| crystal | symmetry | method | result |
|---|---|---|---|
| indium plutonium oxide InPuO4 | #65 | r²SCAN | effective mass of electrons along the crystallographic c axis 5.1 mₑ; effective electron mass in the b direction 18 mₑ; effective mass of electrons along the crystallographic a axis 18 mₑ |
| AgGaI2Br2 | P1 | r²SCAN+rVV10 | m_e* at 16° from [110] 0.44 mₑ; m_e* at 25° from [1−10] 0.46 mₑ; m_e* at 16° from [101] 0.54 mₑ |
| barium thorium cadmium antimonide Ba2ThCd2Sb4 | #12 | r²SCAN+rVV10 | electron effective mass in a direction tilted 4 degrees from the c axis 0.18 mₑ; effective electron mass in the b direction 0.20 mₑ; effective mass of conduction electrons along a direction inclined 4° to the reciprocal lattice vector a* 1.2 mₑ |
| ErICl2 | #12 | r²SCAN+rVV10 | electron effective mass along [101] 0.68 mₑ; effective electron mass in the b direction 0.72 mₑ; m_e* at 3° from [10−1] 2.2 mₑ |
| francium zinc sulfide Fr2Zn2S3 | #12 | r²SCAN+rVV10 | electron m* at 14° relative to the a axis 0.21 mₑ; effective electron mass in the b direction 0.22 mₑ; conduction-band effective mass at 14° from the normal to the (001) plane 0.34 mₑ |
| barium lutetium bismuth oxide Ba2LuBiO6 | #148 | r²SCAN | effective mass of conduction electrons within the a–b plane 0.39 mₑ; effective mass of electrons along the crystallographic c axis 0.37 mₑ |
| bismuth cobalt aluminum oxide Bi4CoAl7O18 | #3 | r²SCAN+U | m_e* at 15° from [101] 1.0 mₑ; effective electron mass in the b direction 1.3 mₑ; m_e* at 12° from [10−1] 2.1 mₑ |
| Pd3P2Se6S2 | P-3m1 | r²SCAN+rVV10 | effective mass of conduction electrons within the a–b plane 0.35 mₑ; effective mass of electrons along the crystallographic c axis 1.6 mₑ |
| sodium strontium thorium telluride Na2SrThTe4 | #10 | r²SCAN+rVV10 | effective electron mass in the b direction 0.45 mₑ; electron effective mass along [101] 0.57 mₑ; electron effective mass along [10−1] 4.0 mₑ |
| AgInTeS | #9 | r²SCAN+rVV10 | conduction-band effective mass at 15° from the normal to the (001) plane 0.096 mₑ; electron m* at 15° relative to the a axis 0.11 mₑ; effective electron mass in the b direction 0.12 mₑ |
| C20H44N4NiO4P2S4 | #2 | r²SCAN+rVV10 | m_e* at 19° from [101] 44 mₑ |
| strontium bismuth osmium oxide Sr2BiOsO6 | #12 | r²SCAN | effective electron mass in the b direction 0.69 mₑ; electron effective mass perpendicular to the bc plane 0.72 mₑ; effective mass of electrons along the crystallographic c axis 0.83 mₑ |
| barium indium antimonide BaInSb | #8 | r²SCAN+rVV10 | effective mass of conduction electrons along a direction inclined 11° to the reciprocal lattice vector a* 0.29 mₑ; effective electron mass in the b direction 0.58 mₑ; electron effective mass in a direction tilted 11 degrees from the c axis 1.4 mₑ |
| strontium cobalt oxide SrCo2O4 | #59 | r²SCAN+U | effective mass of electrons along the crystallographic c axis 1.1 mₑ; effective mass of electrons along the crystallographic a axis 1.2 mₑ; effective electron mass in the b direction 1.7 mₑ |
| palladium plutonium iodide PdPuI6 | #12 | r²SCAN+rVV10 | electron m* at 16° relative to the a axis 1.9 mₑ; conduction-band effective mass at 16° from the normal to the (001) plane 10 mₑ; effective electron mass in the b direction 24 mₑ |
| HfZrON2 | #107 | r²SCAN | effective mass of conduction electrons within the a–b plane 0.26 mₑ |